DFT results

1. TaWC (space group P3m1): DFT-r2SCAN E_above_hull 98 meV/atom, cohesive energy 8.21 eV/atom, density of states at the Fermi level 0.32 per eV per atom, Sommerfeld constant without mass enhancement 2.28 mJ/(mol K²), density ρ 15.93 g/cm3, ΔHf (incl. SOC) -0.354 eV/atom
2. B4RhYb (space group Pbam): DFT-r2SCAN E_above_hull 0.0 meV/atom, cohesive energy 5.99 eV/atom, density of states at the Fermi level 0.43 per eV per atom, Sommerfeld constant without mass enhancement 6.12 mJ/(mol K²), density ρ 8.89 g/cm3, ΔHf (incl. SOC) -0.629 eV/atom
3. MnFe2Sn3 (space group Cmmm): DFT-r2SCAN E_above_hull 40 meV/atom, cohesive energy 3.70 eV/atom, density of states at the Fermi level 0.62 per eV per atom, Sommerfeld constant without mass enhancement 8.76 mJ/(mol K²), density ρ 7.74 g/cm3, ΔHf (incl. SOC) 0.024 eV/atom
4. LaY5Sb6 (space group C2/m): r2SCAN+rVV10 E_above_hull 8 meV/atom, cohesive energy 4.98 eV/atom, density of states at the Fermi level 0.11 per eV per atom, Sommerfeld constant without mass enhancement 3.1 mJ/(mol K²), density ρ 5.98 g/cm3, ΔHf (incl. SOC) -1.418 eV/atom
5. Hf2Nb3Ge4 (space group Pnma): DFT-r2SCAN E_above_hull 0.0 meV/atom, cohesive energy 5.98 eV/atom, density of states at the Fermi level 0.40 per eV per atom, Sommerfeld constant without mass enhancement 8.55 mJ/(mol K²), density ρ 9.87 g/cm3, ΔHf (incl. SOC) -0.695 eV/atom
6. Fe2PdTi3 (space group P4/mmm): DFT-r2SCAN E_above_hull 0.0 meV/atom, cohesive energy 4.92 eV/atom, density of states at the Fermi level 0.55 per eV per atom, Sommerfeld constant without mass enhancement 7.68 mJ/(mol K²), density ρ 7.06 g/cm3
7. Ti2Pd3Sn (space group P-3m1): DFT-r2SCAN E_above_hull 74 meV/atom, cohesive energy 4.72 eV/atom, density of states at the Fermi level 0.81 per eV per atom, Sommerfeld constant without mass enhancement 11.46 mJ/(mol K²), density ρ 9.00 g/cm3, ΔHf (incl. SOC) -0.566 eV/atom
8. NbFeRuIr (space group Pmmm): DFT-r2SCAN E_above_hull 67 meV/atom, cohesive energy 6.44 eV/atom, density of states at the Fermi level 0.58 per eV per atom, Sommerfeld constant without mass enhancement 5.48 mJ/(mol K²), density ρ 12.79 g/cm3, ΔHf (incl. SOC) -0.306 eV/atom
9. GaLa3Sn2 (space group Pnma): DFT-r2SCAN E_above_hull 75 meV/atom, cohesive energy 4.35 eV/atom, density of states at the Fermi level 0.49 per eV per atom, Sommerfeld constant without mass enhancement 6.90 mJ/(mol K²), density ρ 6.44 g/cm3, ΔHf (incl. SOC) -0.829 eV/atom
10. CaPRh (space group P21/c): DFT-r2SCAN E_above_hull 31 meV/atom, cohesive energy 4.76 eV/atom, density of states at the Fermi level 0.28 per eV per atom, Sommerfeld constant without mass enhancement 2.01 mJ/(mol K²), density ρ 5.02 g/cm3
11. Nb6TaTi8 (space group R-3): DFT-r2SCAN E_above_hull 84 meV/atom, cohesive energy 5.52 eV/atom, density of states at the Fermi level 1.21 per eV per atom, Sommerfeld constant without mass enhancement 42.8 mJ/(mol K²), density ρ 6.96 g/cm3, ΔHf (incl. SOC) 0.081 eV/atom
12. AgIrMg4 (space group C2/m): DFT-r2SCAN E_above_hull 52 meV/atom, cohesive energy 3.06 eV/atom, density of states at the Fermi level 0.29 per eV per atom, Sommerfeld constant without mass enhancement 4.08 mJ/(mol K²), density ρ 6.11 g/cm3, ΔHf (incl. SOC) -0.242 eV/atom
13. BMnY (space group P4/nmm): r2SCAN+rVV10 E_above_hull 53 meV/atom, cohesive energy 5.03 eV/atom, density of states at the Fermi level 0.54 per eV per atom, Sommerfeld constant without mass enhancement 3.78 mJ/(mol K²), density ρ 5.17 g/cm3
14. VNi6Pt5 (space group Immm): DFT-r2SCAN E_above_hull 57 meV/atom, cohesive energy 5.27 eV/atom, density of states at the Fermi level 1.00 per eV per atom, Sommerfeld constant without mass enhancement 28.4 mJ/(mol K²), density ρ 14.85 g/cm3, ΔHf (incl. SOC) -0.184 eV/atom
15. Hf2IrMo (space group P4/mmm): DFT-r2SCAN E_above_hull 25 meV/atom, cohesive energy 7.00 eV/atom, density of states at the Fermi level 0.67 per eV per atom, Sommerfeld constant without mass enhancement 6.36 mJ/(mol K²), density ρ 15.28 g/cm3, ΔHf (incl. SOC) -0.636 eV/atom
16. AuCo3N (space group Pm-3m): DFT-r2SCAN E_above_hull 23 meV/atom, cohesive energy 4.46 eV/atom, density of states at the Fermi level 0.36 per eV per atom, Sommerfeld constant without mass enhancement 4.25 mJ/(mol K²), density ρ 11.51 g/cm3, ΔHf (incl. SOC) 0.014 eV/atom